DFT results

| Formula | Space group | Method | Result |
|---|---|---|---|
| CaCoC | P4/nmm | DFT (r2SCAN) | unit-cell volume 92.64 Å³; number of atoms in the cell 6 |
| TiZr₂Pb₃O₉ | #38 | DFT (PBEsol) | cell volume V (Z = 2) 411.9 Å³ |
| LaZn₂Ca | #225 | DFT (r2SCAN) | conventional cell volume 407.1 Å³; number of formula units Z 4 |
| klockmannite cupric selenide | - | DFT (r2SCAN) | volume of the unit cell (12 atoms) 238.6 Å³; volume per atom 19.88 Å³ |
| dibarium titanate | #139 | DFT (PBEsol) | unit cell volume (14 atoms) 211.4 Å³ |
| Cu₂CaP₄ | #139 | DFT (PBEsol) | unit cell volume 246.1 Å³; number of formula units Z 2 |
| WSiC2 | R3m | DFT (PBE) | unit cell volume (hexagonal axes, 12 atoms) 140.2 Å³ |
| PrSCl | P21/c | r2SCAN+rVV10 | unit cell volume 331.0 Å³; number of formula units Z 4 |
| ScNi2Sb | P63/mmc | DFT (r2SCAN) | unit cell volume (8 atoms) 125.4 Å³; volume per atom 15.68 Å³ |
| antifluorite dimagnesium germanide | #225 | OFR2 | unit-cell volume 251.6 Å³; number of formula units Z 4 |
| Al₂Si₂AsP | #8 | DFT (PBEsol) | unit cell volume 508.5 Å³; number of formula units Z 4 |
| InHg₂LiS₄ | #31 | r2SCAN+rVV10 | unit cell volume (Z = 2) 383.5 Å³; volume per atom 23.97 Å³ |
| BaVS3 | Fdd2 | DFT (r2SCAN) | volume of the unit cell 1849 Å³; number of formula units Z 16 |
| Al₄N₂AsSb | #25 | DFT (PBEsol) | unit cell volume (Z = 1) 131.5 Å³; volume per atom 16.44 Å³ |
| MoGdBaO₄ | #63 | r2SCAN+U | volume of the unit cell 415.5 Å³; number of formula units Z 4 |
| GdSb₅O₁₂ | #166 | DFT (r2SCAN) | volume of the conventional unit cell (hexagonal axes, Z = 3) 738.2 Å³ |